First-principles data

* Ga2La8Mg (space group Immm): r2SCAN meta-GGA average Bader volume of La 31.7 Å^3, average Bader volume of Mg 29.7 Å^3, average Bader volume of Ga 32.1 Å^3